Calculated properties

## cubic HfCoPdGa (space group F$\bar{4}$3m)
DFT-r2SCAN results
imaginary part of the interband dielectric function at 0.5 eV: 13
imaginary part of the interband dielectric function at 0.75 eV: 18
imaginary part of the interband dielectric function at 1 eV: 38
imaginary part of the interband dielectric function at 1.25 eV: 24
imaginary part of the interband dielectric function at 1.5 eV: 22
imaginary part of the interband dielectric function at 2 eV: 14

## monoclinic Ti$_{2}$Ni$_{3}$ (space group C2/m), using the Ti$_{2}$Au$_{3}$ cell parameters
DFT-PBEsol results
remark: without LO-TO splitting
maximum zone-center phonon frequency (no LO-TO splitting): 179 cm⁻¹

## cubic ordered CdTe$_{0.25}$Se$_{0.75}$ (space group P$\bar{4}$3m), N$_\text{Se}$ center, in the growth limit that most favours this defect
r²SCAN+rVV10 with HSE06 band edges results
remark: further charges may be stable
formation energy E$_{f}$ of the defect with charge +3 for a Fermi level at the top of the valence band: 3.71 eV
formation energy E$_{f}$ of the defect with charge +2 for a Fermi level at the top of the valence band: 3.89 eV
formation energy E$_{f}$ of the defect with charge +1 for a Fermi level at the top of the valence band: 3.78 eV
formation energy E$_{f}$ of the defect with charge -1 for a Fermi level at the top of the valence band: 3.65 eV

## Nb4GaC2Sb (space group P-6m2)
DFT-r2SCAN results
formation energy from the elements: -0.5 eV per atom

## monoclinic LaBi$_{3}$Cr$_{4}$O$_{12}$ (space group Pm)
DFT-r2SCAN results
AFM ordering temperature (T$_{N}$): 132 K
mean-field critical temperature: 191 K
asymptotic Curie temperature: -202 K
total magnon bandwidth W$_{mag}$: 35 meV
maximum magnon velocity: 13 km s⁻¹

## rhombohedral SrCa$_{8}$Sb$_{6}$ (space group R$\bar{3}$), (11$\bar{2}$3) face, outermost layer 3 Ca, subsurface 3 Sb, from the bulk band edges
r²SCAN+rVV10 results
CBM depth below vacuum: 1.9 eV

## tetragonal SrLu$_{2}$S$_{2}$H$_{4}$ (space group I4/mmm)
PBEsol+D3(BJ)+SOC results
formation energy from the elements: -1.3 eV per atom

## Gd3S4 (space group I-43d)
DFT-r2SCAN results
mean Gd Bader volume: 16.5 Å3
mean S Bader volume: 24.7 Å3

## tetragonal CoNiRh$_{4}$Ga$_{2}$ (space group P4/mmm)
DFT-r2SCAN results
minimum Ni–Rh interatomic distance: 2.56 Å
minimum Rh–Ga interatomic distance: 2.56 Å
minimum Co–Rh interatomic distance: 2.58 Å

## monoclinic BaY$_{2}$Si$_{3}$O$_{10}$ (space group P2$_{1}$/m), CB electrons
HSE06 with spin–orbit coupling results
thermopower at 900 K for a doping level of 1e+18 cm⁻³: -538 μV/K
thermopower at 900 K for a doping level of 1e+19 cm⁻³: -341 μV/K
thermopower at 900 K for a doping level of 1e+20 cm⁻³: -158 μV/K

## trigonal RuCuAl$_{4}$ (space group P3m1)
PET-OMAD-S (machine-learned potential) results
elastic modulus C$_{44}$: 38.08 GPa
polycrystalline Poisson's ratio ν (Hill average): 0.325
polycrystalline P-wave velocity: 5.630 km s⁻¹
S-wave velocity of the polycrystalline material: 2.869 km s⁻¹
elastic-constant Debye temperature T$_{D}$: 392.2 K

## HfMo$_{2}$(100) on BaSrTi$_{2}$O$_{6}$(100) [perovskite (110)]
r²SCAN+rVV10 results
remark: this method failed a lab check: work of separation
ideal work of separation (W$_{sep}$): 2.34 J m-2

## cubic Ba$_{2}$TiSnO$_{6}$ (space group Fm$\bar{3}$m)
DFT-r2SCAN results
mean phonon frequency ⟨ω⟩ for Ba atoms: 116 cm⁻¹
mean phonon frequency ⟨ω⟩ for Ti atoms: 295 cm⁻¹
mean phonon frequency ⟨ω⟩ for Sn atoms: 215 cm⁻¹
mean phonon frequency ⟨ω⟩ for O atoms: 384 cm⁻¹

## low-pressure magnesium boron nitride
DFT-PBEsol results
elastic modulus C$_{33}$: 229.3 GPa
elastic modulus C$_{44}$: 25.70 GPa
polycrystalline Poisson's ratio ν (Hill average): 0.344
polycrystalline P-wave velocity: 8.016 km s⁻¹
S-wave velocity of the polycrystalline material: 3.909 km s⁻¹
elastic-constant Debye temperature T$_{D}$: 565.1 K

## triclinic Sn$_{5}$O$_{2}$(PO$_{4}$)$_{2}$ (space group P$\bar{1}$)
DFT-r2SCAN results
remark: without LO-TO splitting
maximum zone-center phonon frequency (no LO-TO splitting): 1087 cm⁻¹

## monoclinic CsCe$_{2}$Cl$_{6}$ (space group C2)
r²SCAN+U results
mass density: 3.19 g/cm3

## hexagonal Au$_{7}$P$_{10}$I (space group P$\bar{6}$2m)
DFT-r2SCAN results
electron band mass: 0.21 m_e

## orthorhombic Ca$_{2}$ZnMnO$_{5}$ (space group Cmc2$_{1}$)
r²SCAN+U results
density-of-states mass of conduction electrons: 2.4 m_e
N$_{c}$ at 300 K: 9.1e+19 per cm³
CB1–CB2 separation within the CBM spin channel: 0.45 eV
ΔE from CBM to opposite-spin CBM: 1.29 eV
hole effective mass: 2.3 m_e
valence-band density-of-states effective mass: 1.6 m_e

## Mg(HSO4)2·H2O (space group P21/c)
r²SCAN+rVV10 shifted to the HSE06 gap results
long-wavelength refractive index: 1.56
electronic part of the relative permittivity (ε$_{el}$): 2.43
refractive index at 589 nm: 1.57
birefringence Δn at long wavelengths: 0.036
birefringence at 589 nm: 0.037
ν$_{d}$: 93

## CsNiIrF6 (space group Imma)
r²SCAN+U results
EFG V$_{zz}$ (Cs): 0.92 ×10²¹ V/m²
(V$_{xx}$ − V$_{yy}$)/V$_{zz}$ at the Cs site: 0.61
absolute value of the nuclear quadrupole coupling constant of cesium: 0.076 MHz
highest-frequency Cs NQR line: 0.016 MHz
EFG V$_{zz}$ (Ni): -3.67 ×10²¹ V/m²
(V$_{xx}$ − V$_{yy}$)/V$_{zz}$ at the Ni site: 0.07

## hexagonal Zr$_{3}$PdPt$_{2}$Zn$_{3}$ (space group P$\bar{6}$2m)
DFT-r2SCAN results
imaginary part of the interband dielectric function at 0.5 eV: 106
imaginary part of the interband dielectric function at 0.75 eV: 44
imaginary part of the interband dielectric function at 1 eV: 21
imaginary part of the interband dielectric function at 1.25 eV: 19
imaginary part of the interband dielectric function at 1.5 eV: 18
imaginary part of the interband dielectric function at 2 eV: 25

## LaPd7As2 (space group I4/mmm)
DFT-r2SCAN results
number of electrons in occupied 5d states per La atom: 2.1
centre of gravity of the occupied La 5d states with respect to the Fermi energy: -3.16 eV
number of electrons in occupied 4f states per La atom: 0.2
centre of gravity of the occupied La 4f states with respect to the Fermi energy: -2.83 eV
number of electrons in occupied 4d states per Pd atom: 9.2
centre of gravity of the occupied Pd 4d states with respect to the Fermi energy: -3.19 eV

## BaAgCr2O8 (space group P-1)
DFT-r2SCAN results
second-order elastic constant C$_{24}$: 1.1 GPa
second-order elastic constant C$_{25}$: 0.7 GPa
second-order elastic constant C$_{26}$: 9.7 GPa
second-order elastic constant C$_{34}$: -16.8 GPa
second-order elastic constant C$_{35}$: 6.7 GPa
second-order elastic constant C$_{36}$: 3.8 GPa

## Li2YInSeS3 (space group Pm)
DFT-PBEsol results
remark: doubtful
average electronic part of the relative permittivity: 7.226
isotropically averaged refractive index n(λ → ∞): 2.688

## monoclinic Cu$_{2}$CrTe$_{3}$ (space group C2/m)
DFT-r2SCAN results
maximum spin moment within an atomic sphere: 3.17 μ_B

## Na8GeAs4 (space group Fd-3m), interstitial H, in the growth that favours it most
r²SCAN with HSE06 band edges results
remark: further charges may be stable
formation energy E$_{f}$ of the defect with charge +1 for a Fermi level at the top of the valence band: 0.50 eV
formation energy E$_{f}$ of the defect with charge -1 for a Fermi level at the top of the valence band: 1.87 eV

## Li(111) on HfS$_{2}$(0001)
r²SCAN+rVV10 results
remark: this method failed a lab check: work of separation
ideal work of separation (W$_{sep}$): 1.43 J m-2

## trigonal CaIrTeO$_{6}$ (space group P$\bar{3}$1c)
DFT-r2SCAN results
second-order elastic constant C$_{11}$: 259 GPa
second-order elastic constant C$_{12}$: 126 GPa
second-order elastic constant C$_{13}$: 65.6 GPa
second-order elastic constant C$_{33}$: 111 GPa
second-order elastic constant C$_{44}$: 48.9 GPa
second-order elastic constant C$_{15}$: 9.7 GPa

## orthorhombic CaNiIn$_{4}$ (space group Cmcm)
r²SCAN+rVV10 results
formation energy from the elements: -0.4 eV per atom

## trigonal ordered Na$_{1.5}$Li$_{0.5}$BeH$_{4}$ (space group P$\bar{3}$m1)
DFT-r2SCAN results
formation energy from the elements: -0.3 eV per atom

## CaCo3B2 (space group P6/mmm)
DFT-r2SCAN results
minimum Co–B interatomic distance: 2.02 Å
first-neighbor distance r(Ca–Ca): 2.74 Å

## a-GaSbTeSe (atomic ratio Ga:Sb:Te:Se = 13:18:45.5:23.5)
DFT-HSE06 results
remark: a learned potential made the glass
calculated bandgap without tail states: 1.503 eV